{"formula": "Ge2SSn2Te3", "sg": "P4mm", "xc": "r2SCAN", "unit cell volume [Å³]": 226.6, "number of formula units Z": 1}
{"formula": "InLaS2", "sg": "R-3m", "xc": "optB86b-vdW", "unit cell volume (hexagonal axes) [Å³]": 340.7, "number of formula units Z": 3}
{"formula": "EuSn2", "sg": "P-3m1", "xc": "PBEsol", "cell volume V (3 atoms) [Å³]": 87.91, "volume per atom [Å³]": 29.30}
{"formula": "Ge5La8Se", "sg": "I-4", "xc": "r2SCAN", "conventional cell volume (28 atoms) [Å³]": 817.6}
{"formula": "beryllium diphosphide", "sg": "P2_1/c", "xc": "PBEsol", "cell volume (24 atoms) [Å³]": 386.0, "volume per atom [Å³]": 16.08}
{"formula": "defect chalcopyrite zinc indium selenide", "xc": "r2SCAN+rVV10", "unit-cell volume (14 atoms) [Å³]": 375.1}
{"formula": "AsBr2In3Te2", "sg": "P3m1", "xc": "r2SCAN+rVV10", "volume of the conventional unit cell (Z = 1) [Å³]": 275.6}
{"formula": "As2In5PSb2", "sg": "Imm2", "xc": "PET-MAD-S 1.6 (machine-learned potential)", "unit cell volume [Å³]": 604.8, "number of atoms in the cell": 20}
{"formula": "AgAlHfPd", "sg": "P4_2/mmc", "xc": "MACE-MPA-0 (machine-learned potential)", "unit cell volume [Å³]": 137.8, "number of atoms in the cell": 8}
{"formula": "I6K3Lu", "sg": "R-3", "xc": "r2SCAN+rVV10", "volume of the unit cell (hexagonal axes, 30 atoms) [Å³]": 1353}
{"formula": "Cd8S3SeTe4", "sg": "P3m1", "xc": "r2SCAN", "unit cell volume [Å³]": 489.1, "number of atoms in the cell": 16}
{"formula": "Si4TiV", "sg": "Amm2", "xc": "MACE-MPA-0 (machine-learned potential)", "unit cell volume [Å³]": 161.9, "number of formula units Z": 2, "volume per atom [Å³]": 13.49}